{"formula": "tetragonal Ba2Ag3Ga4Sn", "sg": "P-4m2", "xc": "DFT (r2SCAN)", "E above hull [meV/atom]": 70, "cohesion energy [eV/atom]": 3.09, "D(EF) [per eV per atom]": 0.47, "unenhanced Sommerfeld coefficient γ [mJ/(mol K²)]": 11.1, "crystal density [g/cm3]": 6.90, "formation energy per atom including spin-orbit coupling [eV/atom]": -0.361}
{"formula": "orthorhombic Ba4AuZn3", "sg": "Pmm2", "xc": "DFT (r2SCAN)", "E above hull [meV/atom]": 22, "cohesion energy [eV/atom]": 2.32, "D(EF) [per eV per atom]": 0.90, "unenhanced Sommerfeld coefficient γ [mJ/(mol K²)]": 17.04, "crystal density [g/cm3]": 5.64, "formation energy per atom including spin-orbit coupling [eV/atom]": -0.326}
{"formula": "tetragonal Mg8Co", "sg": "I4/mmm", "xc": "DFT (r2SCAN)", "E above hull [meV/atom]": 89, "cohesion energy [eV/atom]": 1.96, "D(EF) [per eV per atom]": 0.35, "unenhanced Sommerfeld coefficient γ [mJ/(mol K²)]": 7.56, "crystal density [g/cm3]": 2.28}
{"formula": "tetragonal indium monobismuthide (InBi)", "sg": "P4/nmm", "xc": "r2SCAN+rVV10", "E above hull [meV/atom]": 12, "cohesion energy [eV/atom]": 2.62, "D(EF) [per eV per atom]": 0.23, "unenhanced Sommerfeld coefficient γ [mJ/(mol K²)]": 1.10, "crystal density [g/cm3]": 8.82, "formation energy per atom including spin-orbit coupling [eV/atom]": -0.027}
{"formula": "hexagonal SrPdAs", "sg": "P63/mmc", "xc": "DFT (r2SCAN)", "E above hull [meV/atom]": 0.0, "cohesion energy [eV/atom]": 4.00, "D(EF) [per eV per atom]": 0.60, "unenhanced Sommerfeld coefficient γ [mJ/(mol K²)]": 4.23, "crystal density [g/cm3]": 6.28}
{"formula": "tetragonal ZrTaAl6", "sg": "P4/mmm", "xc": "DFT (r2SCAN)", "E above hull [meV/atom]": 16, "cohesion energy [eV/atom]": 4.83, "D(EF) [per eV per atom]": 0.20, "unenhanced Sommerfeld coefficient γ [mJ/(mol K²)]": 3.76, "crystal density [g/cm3]": 5.45, "formation energy per atom including spin-orbit coupling [eV/atom]": -0.429}
{"formula": "orthorhombic NiIr2Zn3", "sg": "Cmmm", "xc": "DFT (r2SCAN)", "E above hull [meV/atom]": 26, "cohesion energy [eV/atom]": 4.11, "D(EF) [per eV per atom]": 0.40, "unenhanced Sommerfeld coefficient γ [mJ/(mol K²)]": 5.58, "crystal density [g/cm3]": 13.64, "formation energy per atom including spin-orbit coupling [eV/atom]": -0.210}
{"formula": "Li2AgBi", "sg": "F-43m", "xc": "DFT (r2SCAN)", "E above hull [meV/atom]": 31, "cohesion energy [eV/atom]": 2.47, "D(EF) [per eV per atom]": 0.008, "unenhanced Sommerfeld coefficient γ [mJ/(mol K²)]": 0.076, "crystal density [g/cm3]": 7.01, "formation energy per atom including spin-orbit coupling [eV/atom]": -0.369}
{"formula": "orthorhombic Mg5WRh6", "sg": "Immm", "xc": "DFT (r2SCAN)", "E above hull [meV/atom]": 0.0, "cohesion energy [eV/atom]": 4.60, "D(EF) [per eV per atom]": 0.35, "unenhanced Sommerfeld coefficient γ [mJ/(mol K²)]": 9.7, "crystal density [g/cm3]": 8.65, "formation energy per atom including spin-orbit coupling [eV/atom]": -0.503}
{"formula": "rhombohedral La2TeS", "sg": "R-3m", "xc": "r2SCAN+rVV10", "E above hull [meV/atom]": 2, "cohesion energy [eV/atom]": 5.66, "D(EF) [per eV per atom]": 0.30, "unenhanced Sommerfeld coefficient γ [mJ/(mol K²)]": 2.88, "crystal density [g/cm3]": 6.19, "formation energy per atom including spin-orbit coupling [eV/atom]": -2.150}
{"formula": "monoclinic Pd5Pt2Cu5", "sg": "C2/m", "xc": "DFT (r2SCAN)", "E above hull [meV/atom]": 36, "cohesion energy [eV/atom]": 4.37, "D(EF) [per eV per atom]": 0.73, "unenhanced Sommerfeld coefficient γ [mJ/(mol K²)]": 20.6, "crystal density [g/cm3]": 12.55, "formation energy per atom including spin-orbit coupling [eV/atom]": -0.090}
{"formula": "hexagonal LaZn2", "sg": "P63/mmc", "xc": "DFT (r2SCAN)", "E above hull [meV/atom]": 50, "cohesion energy [eV/atom]": 2.64, "D(EF) [per eV per atom]": 0.45, "unenhanced Sommerfeld coefficient γ [mJ/(mol K²)]": 3.21, "crystal density [g/cm3]": 7.17}
{"formula": "orthorhombic HfRhAl", "sg": "Pnma", "xc": "DFT (r2SCAN)", "E above hull [meV/atom]": 50, "cohesion energy [eV/atom]": 5.99, "D(EF) [per eV per atom]": 0.37, "unenhanced Sommerfeld coefficient γ [mJ/(mol K²)]": 2.58, "crystal density [g/cm3]": 10.15, "formation energy per atom including spin-orbit coupling [eV/atom]": -0.864}
{"formula": "tetragonal Sc4Co3Ga", "sg": "P4/mmm", "xc": "DFT (r2SCAN)", "E above hull [meV/atom]": 2, "cohesion energy [eV/atom]": 4.56, "D(EF) [per eV per atom]": 0.34, "unenhanced Sommerfeld coefficient γ [mJ/(mol K²)]": 6.48, "crystal density [g/cm3]": 5.39}
{"formula": "tetragonal Mn2Ni4Zn2C", "sg": "I4/mmm", "xc": "DFT (r2SCAN)", "E above hull [meV/atom]": 83, "cohesion energy [eV/atom]": 4.12, "D(EF) [per eV per atom]": 0.20, "unenhanced Sommerfeld coefficient γ [mJ/(mol K²)]": 4.14, "crystal density [g/cm3]": 7.94}
{"formula": "orthorhombic Y3ZnS2", "sg": "Immm", "xc": "DFT (r2SCAN)", "E above hull [meV/atom]": 30, "cohesion energy [eV/atom]": 4.91, "D(EF) [per eV per atom]": 0.43, "unenhanced Sommerfeld coefficient γ [mJ/(mol K²)]": 6.06, "crystal density [g/cm3]": 4.90}